{"formula": "Zn3Sb2S2Cl8", "sg": "C2/m", "xc": "PET-MAD-S 1.6 (machine-learned potential)", "cell volume V [Å³]": 727.1, "number of atoms in the cell": 30, "volume per atom [Å³]": 24.24}
{"formula": "MgCu2-type ZrV₂", "xc": "HSE06+D3", "cell volume V [Å³]": 394.6, "number of formula units Z": 8}